tetragonal La2Ru2GeSi (P4mm), P = 6 GPa
functional: PET-OMAD-S (machine-learned potential)
softest optical mode frequency at q = 0 (negative if unstable): 86.36 cm⁻¹

Pd5ZnAs (P4/mmm)
functional: r2SCAN meta-GGA
softest optical mode frequency at q = 0 (negative if unstable): 84.71 cm⁻¹

cubic polonium dioxide (Fm-3m), ε_biax = +3% in the (001) plane
functional: HSE06 hybrid DFT
softest optical mode frequency at q = 0 (negative if unstable): -136.9 cm⁻¹

TaNbC (P31m)
functional: SevenNet-0 (machine-learned potential)
softest optical mode frequency at q = 0 (negative if unstable): 85.66 cm⁻¹

Mg2SnSiAs4 (I-4)
functional: CAM-B3LYP
softest optical mode frequency at q = 0 (negative if unstable): 89.49 cm⁻¹

monoclinic SrCa5As3At3 (Cm), P = 6 GPa
functional: r2SCAN meta-GGA
softest optical mode frequency at q = 0 (negative if unstable): 60.64 cm⁻¹
ε∞ (isotropic average): 6.430
isotropically averaged refractive index n(λ → ∞): 2.536

trigonal SnGe6Si (P3m1), P = 1.5 GPa
functional: PET-MAD-S 1.6 (machine-learned potential)
softest optical mode frequency at q = 0 (negative if unstable): 41.82 cm⁻¹

MgCN2 (P63/mmc)
functional: DFT (PBEsol)
softest optical mode frequency at q = 0 (negative if unstable): 30.33 cm⁻¹

orthorhombic gallium (Cmcm)
functional: r2SCAN meta-GGA
softest optical mode frequency at q = 0 (negative if unstable): 51.18 cm⁻¹

Cu2P (Fm-3m)
functional: PET-OMat-S (machine-learned potential)
softest optical mode frequency at q = 0 (negative if unstable): 146.7 cm⁻¹

trigonal Y2ZrN3 (P-3m1), P = 12 GPa
functional: PET-OMAD-S (machine-learned potential)
softest optical mode frequency at q = 0 (negative if unstable): 156.8 cm⁻¹

trigonal Pt5S3Se5Te2 (P3m1)
functional: r2SCAN+D3(BJ)
softest optical mode frequency at q = 0 (negative if unstable): 14.00 cm⁻¹

cubic ScCo4Au (F-43m)
functional: DFT (PBEsol)
softest optical mode frequency at q = 0 (negative if unstable): 115.5 cm⁻¹

CaMnSi2O6 (R-3), -2% uniaxial strain along [11-20]
functional: rigid-ion Morse (force field)
softest optical mode frequency at q = 0 (negative if unstable): 92.35 cm⁻¹

trigonal SrCoO6Br (P312), under uniaxial strain of +1% in the [0001] direction
functional: DFT (PBEsol)
softest optical mode frequency at q = 0 (negative if unstable): 120.3 cm⁻¹

rhombohedral CdZn3Se4 (R3m), +2.4% (11-20) biaxial strain, out-of-plane dimension fixed
functional: HSE06 hybrid DFT
softest optical mode frequency at q = 0 (negative if unstable): 37.66 cm⁻¹

monoclinic SnTiSe2Te2 (P2/m)
functional: optB88-vdW
softest optical mode frequency at q = 0 (negative if unstable): 35.55 cm⁻¹

trigonal PbZnSnS3 (P3m1)
functional: PET-OMat-S (machine-learned potential)
remark: doubtful: it relaxed to a cell whose proportions differ from the given one's by over 8%
softest optical mode frequency at q = 0 (negative if unstable): 20.91 cm⁻¹

C6H17SbN2O5 (P-1)
functional: rVV10
softest optical mode frequency at q = 0 (negative if unstable): 33.97 cm⁻¹

Au2AlGaS4 (I-4)
functional: AM05
softest optical mode frequency at q = 0 (negative if unstable): -29.46 cm⁻¹

cubic TiPdPtGa (F-43m)
functional: r2SCAN meta-GGA
softest optical mode frequency at q = 0 (negative if unstable): 51.78 cm⁻¹

monoclinic K2CdSnS4 (C2), under uniaxial strain of +1.6% in the [010] direction
functional: r2SCAN meta-GGA
softest optical mode frequency at q = 0 (negative if unstable): 59.39 cm⁻¹
ε∞ (isotropic average): 4.178
isotropically averaged refractive index n(λ → ∞): 2.044

triclinic MgBiSbF12 (P1), ε_biax = +3% in the (001) plane
functional: HSE06+D3(BJ)
softest optical mode frequency at q = 0 (negative if unstable): 65.23 cm⁻¹

cubic IrAg7 (Fm-3m)
functional: PET-OMat-S (machine-learned potential)
softest optical mode frequency at q = 0 (negative if unstable): 74.87 cm⁻¹

tetragonal Hf2FeAl (P4/mmm)
functional: PET-OMat-S (machine-learned potential)
softest optical mode frequency at q = 0 (negative if unstable): 88.87 cm⁻¹

tetragonal AuCuIn2Te4 (I-4)
functional: PET-OMAD-S (machine-learned potential)
softest optical mode frequency at q = 0 (negative if unstable): 30.95 cm⁻¹

tetragonal YScSb (P4/nmm)
functional: DFT (PBEsol)
softest optical mode frequency at q = 0 (negative if unstable): 83.59 cm⁻¹

tetragonal NaAg4Br5 (I4/mmm), ε_biax = +0.8% in the (001) plane
functional: HSE06 hybrid DFT
softest optical mode frequency at q = 0 (negative if unstable): 21.31 cm⁻¹

rhombohedral bismuth selenide, +2.4% [11-20] uniaxial strain, lateral dimensions fixed
functional: DFT-LDA
softest optical mode frequency at q = 0 (negative if unstable): 42.91 cm⁻¹

rhombohedral ZrTi2RuN4 (R3m)
functional: PET-OMAD-S (machine-learned potential)
softest optical mode frequency at q = 0 (negative if unstable): 76.35 cm⁻¹

orthorhombic Cd2TiSe2S2 (Fmm2)
functional: DFT (PBEsol)
softest optical mode frequency at q = 0 (negative if unstable): 40.42 cm⁻¹

monoclinic AgAlSnS4 (C2)
functional: PET-OMAD-S (machine-learned potential)
softest optical mode frequency at q = 0 (negative if unstable): 34.42 cm⁻¹